First-principles data

Crystal & Symmetry & Case & Theory & Remark & Result \\
\hline
glassy HfZrON (22.1 at.% Hf, 15.3 at.% Zr, 38.2 at.% O and 24.4 at.% N) & - & - & r2SCAN+rVV10 & a learned potential made the glass & Cahill-Pohl minimum thermal conductivity at 300 K 0.96 W/(m K); Cahill-Pohl minimum thermal conductivity at high temperature 1.1 W/(m K); longitudinal speed of sound 5.18 km/s; transverse speed of sound 2.73 km/s \\
Zn5Ba & #63 & - & r2SCAN & - & mean Bader basin volume (Ba) 27.3 Å³; mean Bader basin volume (Zn) 18.1 Å³ \\
VTiMnSe4 & #1 & Mg-on-Ti substitution, 1 in 4 & HSE06 & - & lattice constant a 3.683 Å; lattice constant b 6.411 Å; lattice constant c 7.151 Å; mean distance from the doped site to its 6 nearest neighbours 2.675 Å; change in volume per atom 1.490 % \\
ordered Zr0.25Ti0.75N & #65 & - & r2SCAN & - & mean Bader charge (Zr) 2.04 e; mean Bader charge (Ti) 1.82 e; mean Bader charge (N) -1.87 e \\
NiCu4Li3O8 & #12 & - & r2SCAN+U & - & nearest neighbours (Cu–O) 1.86 Å; nearest neighbours (Ni–O) 1.89 Å; nearest neighbours (Li–O) 2.06 Å \\
RbOsTeO6 & P312 & - & r2SCAN shifted to the HSE06 gap & - & calculated onset above band gap 0.08 eV; onset of direct absorption at 10 per μm 2.38 eV; direct absorption at 589 nm 0.00 per μm; efficiency of an ideal solar cell 0.5 μm thick by direct absorption 19.0 % \\
Al2GaSr2 & #12 & - & r2SCAN & - & reflectance (450 nm) 44 %; reflectance (550 nm) 44 %; reflectance (633 nm) 50 %; reflectance (650 nm) 51 % \\
Ag2CuGeSe4 & I-4 & - & r2SCAN & - & bulk modulus 60 GPa \\
α-Al2O3 & #167 & Zn–Hf defect pair (Zn_Al–Hf_Al) & r2SCAN & Hf_Al–Zn_Al(-2) is lower with its parts further apart & transition level above valence band (-1/-2) 6.87 eV \\
glassy silicon boron phosphorus oxide (B/(Si+B+P) = 0.4, P/(Si+B+P) = 0.1) & - & - & r2SCAN+rVV10 & a learned potential made the glass & longitudinal speed of sound 5.27 km/s; transverse speed of sound 3.12 km/s \\
LaFI2 & P63/mmc & - & r2SCAN+D3(BJ) & - & mean electron effective mass 1.36 electron masses \\
CuAgCaCl4 & #6 & - & r2SCAN & - & net magnetic moment 0.00 μB per atom \\
ZnCu2SiSe3S & #8 & - & r2SCAN & signs depend on the cell's orientation & Pockels coefficient (r42) -1.66 pm/V; Pockels coefficient (r23) -1.42 pm/V; Pockels coefficient (r51) 1.29 pm/V; Pockels coefficient (r13) 1.07 pm/V; Pockels coefficient (r33) -0.46 pm/V; Pockels coefficient (r11) -0.34 pm/V \\
Ir3CoTa2 & #166 & - & r2SCAN & doubtful: the cells may be in different spin or electronic states, so their differences needn't come from the stated change & lowest optical phonon at the zone centre (negative if imaginary) -114.3 cm⁻¹ \\
Bi2TeS2 & #160 & F-on-Te substitution & DD-RSH-CAM & - & transition level above valence band (+1/0) 1.08 eV; transition level below conduction band (+1/0) 0.00 eV \\
AlGaZnAg3 & #11 & - & r2SCAN & - & elastic constant (C46) -6.4 GPa \\
SnAu2Ag2Sb & #99 & - & PBEsol & - & volume 19.9 Å³ per atom \\
Rh5MnMg2B2 & #127 & - & r2SCAN & metallic, and in good metals electrons carry most of the heat & bulk over shear modulus 2.05; longitudinal sound speed 6.00 km/s; transverse sound speed 3.26 km/s; mean sound speed 3.64 km/s; Debye temperature 463 K; minimum lattice thermal conductivity 1.3 W/(m K) \\
a-Fe-P-B (22 at.% P and 12 at.% B, balance Fe) & - & - & r2SCAN & a learned potential made the glass & harmonic heat capacity (500 K) 0.523 J/(g K); harmonic heat capacity (600 K) 0.532 J/(g K) \\
GaCaSr2O & #123 & - & r2SCAN+rVV10 & - & log moment slope with log volume -0.05; hydrostatic bulk modulus 47.0 GPa \\
ReFe9Ge8 & #189 & far pair & r2SCAN & - & lattice constant a 8.579 Å; lattice constant c 8.364 Å; shortest distance between the two Re atoms 4.182 Å \\
CuPt6Mg5 & #71 & - & r2SCAN & - & nearest neighbours (Mg–Pt) 2.67 Å; nearest neighbours (Pt–Cu) 2.70 Å \\
SnPu3Na3S8 & #166 & - & r2SCAN & - & electrons per atom (filled shells, Pu 6d) 2.0; electrons per atom (filled shells, Pu 5f) 5.2; band centre from the Fermi level (filled shells, Pu 5f) -0.94 eV; electrons per atom (filled shells, Sn 5s) 1.2; band centre from the Fermi level (filled shells, Sn 5s) -8.29 eV; electrons per atom (filled shells, Sn 5p) 1.9 \\
AgDyTe2 & #113 & - & HSE06 & - & undoped Seebeck coefficient (a, 900 K) 316 μV/K; undoped Seebeck coefficient (c, 900 K) -226 μV/K \\